Calculated properties

DFT-r2SCAN gives Tm$_{2}$NiAs$_{2}$ [#194] a unit cell volume of 196.8 Å³, a number of formula units Z of 2 and a volume per atom of 19.68 Å³. MACE-MPA-0 (machine-learned potential) predicts that Sr$_{2}$SnTiO$_{6}$ [#123] has a cell volume of 130.1 Å³ and a number of formula units Z of 1. DFT-PBEsol gives Ca$_{2}$SbCl [#156] a unit-cell volume of 132.4 Å³ and a number of atoms in the cell of 4. PET-OMAD-S (machine-learned potential) gives TiTaWAl$_{5}$ [#123] a volume of the conventional unit cell of 125.5 Å³, a number of atoms in the cell of 8 and a volume per atom of 15.68 Å³. MACE-MPA-0 (machine-learned potential) predicts that NiInSn$_{2}$ [#187] has a unit-cell volume of 184.0 Å³ and a number of formula units Z of 2. DFT-r2SCAN predicts that NaSrAlTeO$_{6}$ [#82] has a volume of the conventional unit cell (Z = 2) of 221.6 Å³ and a volume per atom of 11.08 Å³. PET-OMAD-S (machine-learned potential) predicts that Cs$_{2}$PbGeI$_{6}$ [#123] has a unit cell volume of 445.0 Å³, a number of formula units Z of 1 and a volume per atom of 44.50 Å³. DFT (LDA) gives AgGa$_{4}$AlSe$_{8}$ [#111] a unit cell volume of 327.0 Å³ and a number of formula units Z of 1. MACE-MPA-0 (machine-learned potential) predicts that Pb$_{3}$HfSn$_{2}$O$_{9}$ [#65] has a unit cell volume of 423.8 Å³ and a number of atoms in the cell of 30. DFT-PBEsol predicts that YLu$_{3}$Co$_{4}$C$_{4}$ [#121] has a unit-cell volume (Z = 2) of 334.3 Å³. rev-vdW-DF2 predicts that AlIn3Br12 [C2] has a volume of the unit cell (32 atoms) of 972.0 Å³. BLYP predicts that orthorhombic yttrium orthoferrite has a volume of the unit cell (20 atoms) of 236.0 Å³ and a volume per atom of 11.80 Å³. DFT-r2SCAN predicts that Li2Mg2Mn3As4 [I-42m] has a cell volume V of 444.4 Å³ and a number of formula units Z of 2. DFT-r2SCAN gives TcPO5 [C2/c] a unit cell volume of 801.4 Å³, a number of formula units Z of 8 and a volume per atom of 14.31 Å³. rev-vdW-DF2 gives InSCl [#160] a volume of the conventional unit cell (hexagonal axes) of 249.1 Å³ and a number of atoms in the cell of 9. DFT-PBEsol predicts that MgNiO2 [R-3m] has a unit cell volume (hexagonal axes, 12 atoms) of 109.0 Å³. DFT-r2SCAN gives Ta$_{2}$OsAl [#225] a conventional cell volume of 257.6 Å³ and a number of formula units Z of 4. r2SCAN+rVV10 gives Na2CdSn [P4/nmm] a cell volume V (Z = 2) of 194.3 Å³. DFT (LDA) gives MgCdS$_{2}$ [#122] a cell volume (16 atoms) of 364.3 Å³. r2SCAN+rVV10 gives K18Pr16Se3S32 [P2] a unit cell volume (Z = 1) of 1938 Å³. r2SCAN+rVV10 gives BaCuCl$_{3}$ [#14] a conventional cell volume of 510.8 Å³ and a number of atoms in the cell of 20. DFT-HSE06 gives Mg$_{2}$GeSiN$_{4}$ [#121] a conventional cell volume of 175.8 Å³ and a number of formula units Z of 2. DFT-PBEsol gives HfTiNb2C2N2 [P4/mmm] a unit-cell volume of 86.16 Å³, a number of formula units Z of 1 and a volume per atom of 10.77 Å³. r2SCAN+rVV10 predicts that Na$_{3}$Mg$_{2}$F$_{7}$ [#139] has a unit cell volume (Z = 2) of 287.0 Å³. r2SCAN+rVV10 predicts that Cd$_{8}$Zn$_{3}$ReTe$_{12}$ [#1] has a unit cell volume of 782.2 Å³ and a number of atoms in the cell of 24. r2SCAN+U gives KCr$_{2}$F$_{6}$ [#14] a cell volume V of 505.1 Å³ and a number of formula units Z of 4. r2SCAN+rVV10 gives EuCd2I6 [P-31m] a conventional cell volume (Z = 1) of 350.4 Å³. AM05 predicts that Pb$_{2}$SbTaO$_{6}$ [#38] has a cell volume V (Z = 2) of 322.8 Å³. DFT-r2SCAN predicts that Os$_{3}$IrB$_{4}$ [#187] has a unit cell volume of 83.12 Å³ and a number of formula units Z of 1. rev-vdW-DF2 predicts that TaF5 [P4/n] has a unit cell volume (12 atoms) of 165.9 Å³. PET-OMAD-S (machine-learned potential) gives TiCuAg [#191] a cell volume V (12 atoms) of 176.8 Å³ and a volume per atom of 14.73 Å³. DFT-PBEsol predicts that LiCu$_{9}$Zn$_{7}$Al$_{2}$ [#160] has a cell volume V (hexagonal axes, Z = 3) of 707.9 Å³ and a volume per atom of 12.42 Å³.